DFT results

[r2SCAN+rVV10] monoclinic NbTe₂(201̄) on tetragonal MgF₂(101) (remark: this method failed a lab check: work of separation): interfacial work of separation = 0.235 J/m2
[HSE06 hybrid DFT] a-O₆₆.₆₇Zr₃₃.₃₃, Be substitutional on Zr (BeZr), mean over sites (remark: this method failed its lab check; a learned potential made the glass; the carrier often lies away from the defect): (0/−) CTL above the VBM = 2.01 eV, (0/−) CTL below the CBM = 3.20 eV, (−/2−) CTL above the VBM = 1.18 eV, (−/2−) CTL below the CBM = 4.03 eV, (0/2−) CTL above the VBM = 1.60 eV, (0/2−) CTL below the CBM = 3.61 eV
[HSE06 hybrid DFT] ZnSnF6 in R-3: calculated direct gap Eg^dir = 6.40 eV
[r2SCAN meta-GGA] trigonal TaB₆ in P3̄m1, #164: volume = 8 Å³/atom
[r2SCAN+U] Rb3UF7 in Cm: ω_max = 489 cm-1, highest Γ-point LO phonon wavenumber = 489 cm-1, average phonon frequency ⟨ω⟩ = 183 cm-1, first-moment Debye temperature = 351 K, maximum phonon gap width Δω_max = 51 cm-1, ZPVE = 34.0 meV atom⁻¹
[r2SCAN meta-GGA] triclinic Mo₄SrBa₃O₁₆ in P1, #1, (011̄) facet, outermost layer 2 Ba, subsurface 2 O and, on the other side, outermost layer BaSr, subsurface 2 O: average surface energy = 0.55 J/m2, mean surface stress (fxx + fyy)/2 (tension positive) = 0.1 N/m
[r2SCAN+rVV10] CsLuCuTe3 in P21/m: number of 5p electrons per cesium atom in filled states = 6.0, EF-referenced center of mass of the occupied Cs 5p partial DOS = -8.64 eV, number of 5d electrons per lutetium atom in filled states = 2.0, number of 4f electrons per lutetium atom in filled states = 14, EF-referenced center of mass of the occupied Lu 4f partial DOS = -4.65 eV, number of 3d electrons per copper atom in filled states = 9.7
[r2SCAN+rVV10] C8H8Cu3I3N6S in P-1: m*h,a = 2.6 mₑ
[r2SCAN + SOC] monoclinic InSiS₃ in C2/m, #12: S_undoped(900 K) with DOS scattering = -964 uV/K
[r2SCAN+U] monoclinic NiNa₂Cl₂F₂ in C2/m, #12: nickel site moment = 1.67 μ_B, chlorine site moment = 0.07 μ_B, fluorine site moment = 0.03 μ_B
[r2SCAN meta-GGA] monoclinic IrZr₅ in C2/m, #12: volume-specific absorption cross-section σ_abs/V of a small sphere in H₂O (400–700 nm) = 14 μm²/μm³, volume-specific absorption cross-section σ_abs/V of a small sphere in H₂O (700–1350 nm) = 4.4 μm²/μm³
[r2SCAN meta-GGA] cubic Zn₂Pd₆B in Fm3̄m, #225: stiffness matrix element C11 = 217 GPa, stiffness matrix element C12 = 145 GPa, stiffness matrix element C44 = 63.4 GPa
[r2SCAN meta-GGA] triclinic potassium metaarsenate (KAsO₃) in P1̄, #2: number of 2p electrons per oxygen atom in filled states = 5.0, normalized first moment of the occupied O 2p projected density of states about the VBM = -1.81 eV
[r2SCAN+U] monoclinic Co₂ZnPbF₈ in P2/m, #10: energy separation to the next valence band of the same spin = 0.06 eV
[r2SCAN meta-GGA] β-dimagnesium diphosphate, (111̄) facet, outermost layer a half layer of O, subsurface a half layer of O and P: perpendicular relaxation of the outermost oxygen atoms away from the slab's central plane = -0.55 Å
[vdW-DF2] Sr2HgO2Br2 in C2/m, Zn substituting for Hg, 1 in 4: calculated largest gap near EF = 3.327 eV, calculated HOMO-LUMO energy gap ΔEHL = 3.327 eV
[TASK] orthorhombic potassium metaniobate, at 7.5 GPa: calculated E_gap = 2.8 eV
[r2SCAN+rVV10] pyrite-type MgTe2 in Pa-3 (remark: without LO-TO splitting): highest phonon wavenumber at q = 0 (without LO–TO splitting) = 223 cm-1
[r2SCAN meta-GGA] monoclinic Ga₃PdZr₃ in C2/m, #12: intensity reflection coefficient at 450 nm = 42 %, intensity reflection coefficient at 550 nm = 46 %, intensity reflection coefficient at 633 nm = 50 %, intensity reflection coefficient at 650 nm = 51 %
[DFT (PBEsol)] hexagonal ReAuN₂ in P6₃/mmc, #194: net magnetization = 0.0 μ_B/atom
[r2SCAN+rVV10 shifted to the HSE06 gap] trigonal K₆Po₂O in P3̄m1, #164: zero-frequency electronic refractive index = 2.04, optical permittivity ε_opt = 4.17, refractive index at 589 nm = 2.29, long-wavelength Δn = 0.021, Δn(589 nm) = 0.043, direct absorption edge (α = 1 μm⁻¹) = 2.15 eV
[r2SCAN+U+rVV10] triclinic dimanganese trisulfate (Mn₂(SO₄)₃) in P1̄, #2: volume = 13 Å³/atom
[r2SCAN+rVV10 shifted to the HSE06 gap] triclinic C₂₂H₃₆CuN₆O₁₂ in P1̄, #2: zero-frequency electronic refractive index = 1.64, optical permittivity ε_opt = 2.68, refractive index at 589 nm = 1.66, long-wavelength Δn = 0.244, Δn(589 nm) = 0.263, Abbe value = 44
[r2SCAN meta-GGA] orthorhombic PtPdSb in Pnma, #62: intensity reflection coefficient at 450 nm = 45 %, intensity reflection coefficient at 550 nm = 49 %, intensity reflection coefficient at 633 nm = 52 %, intensity reflection coefficient at 650 nm = 53 %